First-principles data

BaSn0.5Ti0.5O3/BaSnO3 interface, strained to BaSnO3 (001) by a dielectric-dependent hybrid + spin-orbit coupling (remark: this method failed a lab check: barrier for electrons) -> band offset CBM(BaSnO3) − CBM(BaSn0.5Ti0.5O3) -1.871 eV
Al0.1875Ga0.8125As/Ge on Ge(110) by HSE06 + spin-orbit coupling (remark: this method failed a lab check: barrier for electrons) -> band offset CBM(Ge) − CBM(Al0.1875Ga0.8125As) -0.099 eV
InAlAs (In fraction 0.75)/In0.6875Al0.3125As0.875Sb0.125 interface, strained to In0.875Al0.125As (001) by HSE06 + spin-orbit coupling -> band offset CBM(In0.6875Al0.3125As0.875Sb0.125) − CBM(In0.75Al0.25As) 0.0542 eV, band offset VBM(In0.75Al0.25As) − VBM(In0.6875Al0.3125As0.875Sb0.125) -0.110 eV, calculated band gap Eg of In0.75Al0.25As 0.766 eV, calculated band gap Eg of In0.6875Al0.3125As0.875Sb0.125 0.710 eV
Al0.75Ga0.25As0.625Sb0.375/In0.125Ga0.875As0.625Sb0.375 on InP(001) by HSE06 + spin-orbit coupling -> band offset CBM(In0.125Ga0.875As0.625Sb0.375) − CBM(Al0.75Ga0.25As0.625Sb0.375) -0.585 eV, band offset VBM(Al0.75Ga0.25As0.625Sb0.375) − VBM(In0.125Ga0.875As0.625Sb0.375) -0.347 eV, calculated band gap Eg of Al0.75Ga0.25As0.625Sb0.375 1.53 eV, calculated band gap Eg of In0.125Ga0.875As0.625Sb0.375 0.596 eV
InGaP (In fraction 0.3125)/AlAsP (P fraction 0.875) interface, strained to AlAs0.625P0.375 (001) by HSE06 + spin-orbit coupling -> band offset CBM(AlAs0.125P0.875) − CBM(In0.3125Ga0.6875P) -0.568 eV, band offset VBM(In0.3125Ga0.6875P) − VBM(AlAs0.125P0.875) 0.434 eV, calculated band gap Eg of In0.3125Ga0.6875P 2.111 eV, calculated band gap Eg of AlAs0.125P0.875 1.978 eV
β-(Al0.375Ga0.625)2O3/β-AlGaO3 interface, strained to β-Ga2O3 (001) by a dielectric-dependent hybrid + spin-orbit coupling -> band offset CBM(β-AlGaO3) − CBM(β-(Al0.375Ga0.625)2O3) 0.261 eV, calculated band gap Eg of β-(Al0.375Ga0.625)2O3 5.714 eV, calculated band gap Eg of β-AlGaO3 6.044 eV
CaSnO3/KNb0.5Sb0.5O3 interface, strained to KSbO3 (001) by a dielectric-dependent hybrid + spin-orbit coupling (remark: this method failed a lab check: barrier for electrons) -> band offset CBM(KNb0.5Sb0.5O3) − CBM(CaSnO3) -0.022 eV
ZnCdSe (Zn fraction 0.5)/MgSe interface, strained to Zn0.625Cd0.375Se (001) by HSE06 + spin-orbit coupling -> band offset CBM(MgSe) − CBM(Zn0.5Cd0.5Se) 0.932 eV, band offset VBM(Zn0.5Cd0.5Se) − VBM(MgSe) 0.861 eV, calculated band gap Eg of Zn0.5Cd0.5Se 1.74 eV, calculated band gap Eg of MgSe 3.54 eV
In0.125Al0.125Ga0.75Sb/AlSb interface, strained to GaSb (001) by HSE06 + spin-orbit coupling -> band offset CBM(AlSb) − CBM(In0.125Al0.125Ga0.75Sb) 0.390 eV, band offset VBM(In0.125Al0.125Ga0.75Sb) − VBM(AlSb) 0.432 eV, calculated band gap Eg of In0.125Al0.125Ga0.75Sb 0.634 eV, calculated band gap Eg of AlSb 1.456 eV
BaZrO3/SrZrO3 interface, strained to SrZrO3 (001) by a dielectric-dependent hybrid + spin-orbit coupling (remark: this method failed a lab check: barrier for electrons) -> band offset CBM(SrZrO3) − CBM(BaZrO3) 0.523 eV
InAlSb (In fraction 0.125)/InAs interface, strained to InAs (001) by HSE06 + spin-orbit coupling -> band offset CBM(InAs) − CBM(In0.125Al0.875Sb) -1.355 eV, band offset VBM(In0.125Al0.875Sb) − VBM(InAs) 0.340 eV, calculated band gap Eg of In0.125Al0.875Sb 1.315 eV, calculated band gap Eg of InAs 0.300 eV
YLuO3/SrZr0.25Ti0.75O3 on YLuO3(001) by a dielectric-dependent hybrid + spin-orbit coupling (remark: this method failed a lab check: barrier for electrons) -> band offset CBM(SrZr0.25Ti0.75O3) − CBM(YLuO3) -2.997 eV
LaGa0.25Sc0.75O3/BiLuO3 interface, strained to PrScO3 (001) by a dielectric-dependent hybrid + spin-orbit coupling (remark: this method failed a lab check: barrier for electrons) -> band offset CBM(BiLuO3) − CBM(LaGa0.25Sc0.75O3) -1.71 eV
BaZrO3/LaGa0.25Y0.75O3 interface, strained to BaZrO3 (001) by a dielectric-dependent hybrid + spin-orbit coupling (remark: this method failed a lab check: barrier for electrons) -> band offset CBM(LaGa0.25Y0.75O3) − CBM(BaZrO3) 1.312 eV
InAs0.4375P0.5625/In0.625Al0.375As0.625P0.375 on InP(001) by HSE06 + spin-orbit coupling -> band offset CBM(In0.625Al0.375As0.625P0.375) − CBM(InAs0.4375P0.5625) 0.411 eV, band offset VBM(InAs0.4375P0.5625) − VBM(In0.625Al0.375As0.625P0.375) 0.164 eV, calculated band gap Eg of InAs0.4375P0.5625 0.896 eV, calculated band gap Eg of In0.625Al0.375As0.625P0.375 1.472 eV
InGaP (In fraction 0.3125)/AlPSb (Sb fraction 0.4375) interface, strained to GaAs (001) by HSE06 + spin-orbit coupling -> band offset CBM(AlP0.5625Sb0.4375) − CBM(In0.3125Ga0.6875P) -0.277 eV, band offset VBM(In0.3125Ga0.6875P) − VBM(AlP0.5625Sb0.4375) -0.449 eV, calculated band gap Eg of In0.3125Ga0.6875P 1.960 eV, calculated band gap Eg of AlP0.5625Sb0.4375 1.234 eV
ZnS0.25Se0.4375Te0.3125/MgSTe (Te fraction 0.125) interface, strained to ZnSe (001) by HSE06 + spin-orbit coupling -> band offset CBM(MgS0.875Te0.125) − CBM(ZnS0.25Se0.4375Te0.3125) 0.427 eV, band offset VBM(ZnS0.25Se0.4375Te0.3125) − VBM(MgS0.875Te0.125) 1.10 eV, calculated band gap Eg of ZnS0.25Se0.4375Te0.3125 1.87 eV, calculated band gap Eg of MgS0.875Te0.125 3.40 eV
GaN/In0.125Al0.875N on GaN(0001) by HSE06 + spin-orbit coupling -> band offset CBM(In0.125Al0.875N) − CBM(GaN) 0.652 eV, calculated band gap Eg of GaN 3.22 eV, calculated band gap Eg of In0.125Al0.875N 4.34 eV
AlP/Al0.125Ga0.875P on Al0.75Ga0.25P(001) by HSE06 + spin-orbit coupling -> band offset CBM(Al0.125Ga0.875P) − CBM(AlP) 0.507 eV, band offset VBM(AlP) − VBM(Al0.125Ga0.875P) -0.544 eV, calculated band gap Eg of AlP 2.239 eV, calculated band gap Eg of Al0.125Ga0.875P 2.202 eV
GaAs/In0.3125Al0.3125Ga0.375P on GaAs(001) by HSE06 + spin-orbit coupling -> band offset CBM(In0.3125Al0.3125Ga0.375P) − CBM(GaAs) 0.152 eV, band offset VBM(GaAs) − VBM(In0.3125Al0.3125Ga0.375P) 0.589 eV, calculated band gap Eg of GaAs 1.304 eV, calculated band gap Eg of In0.3125Al0.3125Ga0.375P 2.045 eV
PbTiO3/CaSn0.5Ge0.5O3 on CaTiO3(001) by a dielectric-dependent hybrid + spin-orbit coupling (remark: this method failed a lab check: barrier for electrons) -> band offset CBM(CaSn0.5Ge0.5O3) − CBM(PbTiO3) 0.754 eV
AlGaSb (Al fraction 0.6875)/InAlSb (In fraction 0.125) interface, strained to InAs (001) by HSE06 + spin-orbit coupling -> band offset CBM(In0.125Al0.875Sb) − CBM(Al0.6875Ga0.3125Sb) -0.023 eV, band offset VBM(Al0.6875Ga0.3125Sb) − VBM(In0.125Al0.875Sb) 0.040 eV, calculated band gap Eg of Al0.6875Ga0.3125Sb 1.298 eV, calculated band gap Eg of In0.125Al0.875Sb 1.315 eV
ZnCdTe (Zn fraction 0.0625)/MgTe interface, strained to CdTe (001) by HSE06 + spin-orbit coupling -> band offset CBM(MgTe) − CBM(Zn0.0625Cd0.9375Te) 0.980 eV, band offset VBM(Zn0.0625Cd0.9375Te) − VBM(MgTe) 0.686 eV, calculated band gap Eg of Zn0.0625Cd0.9375Te 1.27 eV, calculated band gap Eg of MgTe 2.93 eV
In0.5Ga0.5As0.1875P0.8125/Al0.1875Ga0.8125As0.875P0.125 interface, strained to GaAs (001) by HSE06 + spin-orbit coupling -> band offset CBM(Al0.1875Ga0.8125As0.875P0.125) − CBM(In0.5Ga0.5As0.1875P0.8125) 0.127 eV, band offset VBM(In0.5Ga0.5As0.1875P0.8125) − VBM(Al0.1875Ga0.8125As0.875P0.125) -0.186 eV, calculated band gap Eg of In0.5Ga0.5As0.1875P0.8125 1.694 eV, calculated band gap Eg of Al0.1875Ga0.8125As0.875P0.125 1.635 eV
SrTiO3/Ba0.5Sr0.5TiO3 on KTaO3(001) by a dielectric-dependent hybrid + spin-orbit coupling (remark: this method failed a lab check: barrier for electrons) -> band offset CBM(Ba0.5Sr0.5TiO3) − CBM(SrTiO3) -0.159 eV
CdSe/CdMgSe (Cd fraction 0.875) interface, strained to CdSe (110) by HSE06 + spin-orbit coupling -> band offset CBM(Cd0.875Mg0.125Se) − CBM(CdSe) 0.126 eV, band offset VBM(CdSe) − VBM(Cd0.875Mg0.125Se) 0.081 eV, calculated band gap Eg of CdSe 1.387 eV, calculated band gap Eg of Cd0.875Mg0.125Se 1.594 eV
Al0.625Ga0.375As0.0625Sb0.9375/InAs interface, strained to InAs (001) by HSE06 + spin-orbit coupling -> band offset CBM(InAs) − CBM(Al0.625Ga0.375As0.0625Sb0.9375) -1.353 eV, band offset VBM(Al0.625Ga0.375As0.0625Sb0.9375) − VBM(InAs) 0.331 eV, calculated band gap Eg of Al0.625Ga0.375As0.0625Sb0.9375 1.321 eV, calculated band gap Eg of InAs 0.300 eV
AlGaSb (Al fraction 0.875)/InAlSb (In fraction 0.0625) interface, strained to GaSb (001) by HSE06 + spin-orbit coupling -> band offset CBM(In0.0625Al0.9375Sb) − CBM(Al0.875Ga0.125Sb) 0.002 eV, band offset VBM(Al0.875Ga0.125Sb) − VBM(In0.0625Al0.9375Sb) 0.006 eV, calculated band gap Eg of Al0.875Ga0.125Sb 1.394 eV, calculated band gap Eg of In0.0625Al0.9375Sb 1.402 eV
Hg0.625Cd0.375Te/CdTe on CdTe(110) by HSE06 + spin-orbit coupling -> band offset CBM(CdTe) − CBM(Hg0.625Cd0.375Te) 0.747 eV, band offset VBM(Hg0.625Cd0.375Te) − VBM(CdTe) 0.309 eV, calculated band gap Eg of Hg0.625Cd0.375Te 0.210 eV, calculated band gap Eg of CdTe 1.266 eV
ZnCdSe (Zn fraction 0.375)/Zn0.1875Cd0.3125Mg0.5Se interface, strained to InP (001) by HSE06 + spin-orbit coupling -> band offset CBM(Zn0.1875Cd0.3125Mg0.5Se) − CBM(Zn0.375Cd0.625Se) 0.496 eV, band offset VBM(Zn0.375Cd0.625Se) − VBM(Zn0.1875Cd0.3125Mg0.5Se) 0.393 eV, calculated band gap Eg of Zn0.375Cd0.625Se 1.62 eV, calculated band gap Eg of Zn0.1875Cd0.3125Mg0.5Se 2.51 eV
AlGaSb (Al fraction 0.5)/InAsSb (Sb fraction 0.125) interface, strained to Al0.3125Ga0.6875Sb (001) by HSE06 + spin-orbit coupling -> band offset CBM(InAs0.875Sb0.125) − CBM(Al0.5Ga0.5Sb) -1.275 eV, band offset VBM(Al0.5Ga0.5Sb) − VBM(InAs0.875Sb0.125) 0.220 eV, calculated band gap Eg of Al0.5Ga0.5Sb 1.188 eV, calculated band gap Eg of InAs0.875Sb0.125 0.133 eV
AlPSb (Sb fraction 0.9375)/AlGaSb (Al fraction 0.375) interface, strained to GaSb (110) by HSE06 + spin-orbit coupling -> band offset CBM(Al0.375Ga0.625Sb) − CBM(AlP0.0625Sb0.9375) -0.082 eV, band offset VBM(AlP0.0625Sb0.9375) − VBM(Al0.375Ga0.625Sb) -0.338 eV, calculated band gap Eg of AlP0.0625Sb0.9375 1.468 eV, calculated band gap Eg of Al0.375Ga0.625Sb 1.047 eV